First-principles data

Within PBEsol, PbSc$_{2}$B$_{2}$O$_{7}$ (space group R32) is found to have a volume of the conventional unit cell (hexagonal axes, 36 atoms) of 599.3 Å³. Within optB88-vdW, AgSc4Zr (space group P4/mmm) is found to have a cell volume V of 134.7 Å³, a number of formula units Z of 1 and a volume per atom of 22.45 Å³. ZrFe3Si2 (space group C2/m) was studied in r2SCAN, where its unit-cell volume equals 493.6 Å³ and its number of atoms in the cell equals 36. C$_{6}$H$_{6}$CuIN$_{2}$O (space group P2$_{1}$/c) was studied in r²SCAN+rVV10, where its cell volume V (Z = 4) equals 769.1 Å³. Within r2SCAN, Pr$_{3}$Ni$_{4}$Ga$_{4}$ (space group Immm) is found to have a unit cell volume of 420.4 Å³ and a number of atoms in the cell of 22. LiYPt$_{2}$ (space group Fm$\bar{3}$m) was studied in r2SCAN, where its cell volume V (Z = 4) equals 285.9 Å³. Ti$_{2}$HfCN$_{2}$ (space group I4/mmm) was studied in PBEsol, where its volume of the unit cell (Z = 2) equals 124.2 Å³ and its volume per atom equals 10.35 Å³. LaAlHfO5 (space group C2/c) was studied in PBEsol, where its cell volume V (32 atoms) equals 415.7 Å³ and its volume per atom equals 12.99 Å³. Cd2HgS2Se (space group P3m1) was studied in PBE, where its unit-cell volume equals 331.6 Å³ and its number of formula units Z equals 2. CuRh2RuTi8 (space group No. 139) was studied in PBEsol, where its volume of the unit cell equals 355.4 Å³ and its number of formula units Z equals 2. Within PBEsol, lautite (CuAsS) (space group Pnma) is found to have a volume of the conventional unit cell (Z = 4) of 227.2 Å³. Within HSE06, CaScNTe (space group P4/nmm) is found to have a cell volume (Z = 2) of 175.9 Å³ and a volume per atom of 21.99 Å³. HfSi (space group Cmcm) was studied in PET-OMat-S (machine-learned potential), where its unit cell volume equals 142.4 Å³ and its number of atoms in the cell equals 8. Within PBEsol, NbO10P2Sb (space group No. 99) is found to have a volume of the unit cell of 164.1 Å³ and a number of atoms in the cell of 14. Within r2SCAN, Ti$_{4}$VAl$_{3}$ (space group I4/mmm) is found to have a conventional cell volume (16 atoms) of 252.0 Å³. Li$_{7}$Cu (space group Fmmm) was studied in vdW-DF2, where its unit cell volume (Z = 4) equals 548.6 Å³.